{"compound": "orthorhombic Si7C", "space_group": "Amm2", "method": "Tersoff (force field)", "cell volume (Z = 2) [Å³]": 271.6}
{"compound": "zinc blende Si0.5Ge0.5", "space_group": "F-43m", "method": "PW91", "cell volume (8 atoms) [Å³]": 176.3}
{"compound": "trigonal LaAl3Br12", "space_group": "P3121", "method": "r²SCAN+rVV10", "cell volume (48 atoms) [Å³]": 1697, "volume per atom [Å³]": 35.36}
{"compound": "rhombohedral HfTaC2", "space_group": "R-3m", "method": "PET-OMAD-S (machine-learned potential)", "cell volume (hexagonal axes) [Å³]": 138.1, "number of atoms in the cell": 12}
{"compound": "Al3C2N3", "space_group": "R3m", "method": "DFT (PBE)", "cell volume (hexagonal axes, 24 atoms) [Å³]": 227.8}
{"compound": "tetragonal K2TeI6", "space_group": "I4/m", "method": "DFT (PBEsol)", "cell volume (Z = 2) [Å³]": 729.7, "volume per atom [Å³]": 40.54}
{"compound": "hexagonal TlNa2", "space_group": "P6/mmm", "method": "DFT (PBEsol)", "cell volume (Z = 1) [Å³]": 82.78}
{"compound": "Na3SeH", "space_group": "Pm-3m", "method": "r2SCAN meta-GGA", "cell volume [Å³]": 91.05, "number of formula units Z": 1}
{"compound": "cubic Li2Ni3F8", "space_group": "P4332", "method": "r²SCAN+U", "cell volume (52 atoms) [Å³]": 584.0}
{"compound": "monoclinic RhSi", "space_group": "P21/c", "method": "r²SCANh", "cell volume [Å³]": 104.0, "number of atoms in the cell": 8}
{"compound": "tetragonal Ba6Bi3Se2", "space_group": "I4/mmm", "method": "HSE06 hybrid DFT", "cell volume (Z = 2) [Å³]": 1024}
{"compound": "Na2LiTaNb2O6", "space_group": "P-6m2", "method": "r2SCAN meta-GGA", "cell volume (Z = 1) [Å³]": 126.1}
{"compound": "RhNi2Mg3", "space_group": "P4/mmm", "method": "r2SCAN meta-GGA", "cell volume (6 atoms) [Å³]": 84.38}
{"compound": "monoclinic LaYO4", "space_group": "Cm", "method": "r2SCAN meta-GGA", "cell volume (Z = 2) [Å³]": 169.7}
{"compound": "rhombohedral NaLuS2", "space_group": "R-3m", "method": "AM05", "cell volume (hexagonal axes) [Å³]": 257.5, "number of formula units Z": 3}
{"compound": "rhombohedral LiFeSn2O6", "space_group": "R3", "method": "MS-B86bl", "cell volume (hexagonal axes, 30 atoms) [Å³]": 341.3, "volume per atom [Å³]": 11.38}
{"compound": "rhombohedral InGaZnO4", "space_group": "R3m", "method": "DFT (PBEsol)", "cell volume (hexagonal axes, 21 atoms) [Å³]": 245.9, "volume per atom [Å³]": 11.71}
{"compound": "monoclinic Na3LiSr2O4", "space_group": "Cm", "method": "SevenNet-0 (machine-learned potential)", "cell volume [Å³]": 302.7, "number of formula units Z": 2}
{"compound": "orthorhombic Fr2Cd2BrCl5", "space_group": "Amm2", "method": "r2SCAN meta-GGA", "cell volume [Å³]": 648.9, "number of atoms in the cell": 20}
{"compound": "monoclinic ordered WGe0.5Sn1.5", "space_group": "Cm", "method": "PET-OMAD-S (machine-learned potential)", "cell volume (12 atoms) [Å³]": 217.5}
{"compound": "trigonal Pb(OH)3", "space_group": "P3", "method": "r²SCAN+rVV10", "cell volume [Å³]": 147.7, "number of formula units Z": 2}
{"compound": "WN", "space_group": "Fm-3m", "method": "r²SCAN+SOC", "cell volume [Å³]": 81.40, "number of atoms in the cell": 8}
{"compound": "In2SeS", "space_group": "R3m", "method": "PBE+D3(BJ)", "cell volume (hexagonal axes, 12 atoms) [Å³]": 333.1, "volume per atom [Å³]": 27.76}
{"compound": "triclinic Cu2ZnGeTeS3", "space_group": "P1", "method": "HSE06 hybrid DFT", "cell volume [Å³]": 167.0, "number of atoms in the cell": 8}
{"compound": "Cu2Hg2SnO5", "space_group": "P1", "method": "r²SCAN+rVV10", "cell volume [Å³]": 1065, "number of atoms in the cell": 80, "volume per atom [Å³]": 13.31}
{"compound": "WMoAl10", "space_group": "P312", "method": "EAM (force field)", "cell volume [Å³]": 203.7, "number of formula units Z": 1, "volume per atom [Å³]": 16.97}
{"compound": "monoclinic YScSi2O7", "space_group": "C2", "method": "SevenNet-0 (machine-learned potential)", "cell volume [Å³]": 275.5, "number of atoms in the cell": 22}
{"compound": "cubic Ta6GaSb", "space_group": "Pm-3", "method": "DFT-LDA", "cell volume [Å³]": 137.5, "number of formula units Z": 1}
{"compound": "monoclinic TbHoNCl3", "space_group": "C2/m", "method": "r²SCAN+rVV10", "cell volume [Å³]": 528.5, "number of formula units Z": 4}
{"compound": "cubic Ba6CeO8", "space_group": "Fm-3m", "method": "HSE06 hybrid DFT", "cell volume [Å³]": 1291, "number of formula units Z": 4}
{"compound": "AlGaAsN", "space_group": "Pmm2", "method": "PET-OMat-S (machine-learned potential)", "cell volume (Z = 1) [Å³]": 66.30}
{"compound": "cubic Ag3Co4Si4", "space_group": "I-43m", "method": "MS-B86bl", "cell volume [Å³]": 317.7, "number of atoms in the cell": 22, "volume per atom [Å³]": 14.44}